DFT results

H2Mg7O16Si4 in No. 5 by PBE -> conventional cell volume 558.5 Å³, number of atoms in the cell 58
TlSe-type In0.5Ga0.5Te by optB86b-vdW -> conventional cell volume 475.1 Å³, number of atoms in the cell 16
CGeHf3 in No. 63 by PBEsol -> volume of the conventional unit cell 327.2 Å³, number of formula units Z 4
GaInO3 in No. 8 by MACE-MPA-0 (machine-learned potential) -> volume of the conventional unit cell 254.1 Å³, number of formula units Z 4